DFT results

r2SCAN+U+rVV10 predicts that Rb2MnCl5 in P4/nmm has a cell volume V of 467.4 Å³ and a number of formula units Z of 2. DFT-PBEsol predicts that TiAg in Pm-3m has a cell volume V (Z = 1) of 33.73 Å³. r2SCAN+rVV10 predicts that ZrMn3N in P4/mmm has a cell volume V of 68.00 Å³ and a number of atoms in the cell of 5. DFT-PBE gives CoCuSi2 in Pmn2_1 a cell volume V of 100.5 Å³ and a number of atoms in the cell of 8. DFT-PBEsol predicts that YInSe2S in Cc has a cell volume V (Z = 4) of 515.7 Å³. r2SCAN+rVV10 gives CsICl3 in I4/mmm a cell volume V of 773.2 Å³ and a number of atoms in the cell of 20. DFT-r2SCAN predicts that Co2RuGa in Fm-3m has a cell volume V (Z = 4) of 198.9 Å³. DFT-r2SCAN predicts that Li4ZnIrO6 in C2 has a cell volume V (Z = 2) of 217.0 Å³ and a volume per atom of 9.040 Å³. PET-OMat-S (machine-learned potential) predicts that La3TiSb5 in P6_3/mcm has a cell volume V of 502.0 Å³, a number of formula units Z of 2 and a volume per atom of 27.89 Å³. DFT (LDA) predicts that wurtzite CdTe in P63mc has a cell volume V of 134.3 Å³ and a number of atoms in the cell of 4. DFT-r2SCAN predicts that hexagonal Na3Bi in P6_3/mmc has a cell volume V (8 atoms) of 235.6 Å³. PET-OMAD-S (machine-learned potential) predicts that CsCl-type AgBr has a cell volume V (2 atoms) of 42.68 Å³. DFT-PBEsol gives ordered Sn0.5Si0.5O2 in C2 a cell volume V of 427.8 Å³ and a number of atoms in the cell of 24. DFT-r2SCAN predicts that NaMoF4 in P21/c has a cell volume V (48 atoms) of 653.8 Å³. DFT-PBEsol gives Ru2FePd5 in I4/mmm (remark: not the ground state) a cell volume V (16 atoms) of 223.2 Å³. DFT-PBEsol gives YbCeSe3 in Cmcm a cell volume V (Z = 4) of 503.1 Å³ and a volume per atom of 25.15 Å³.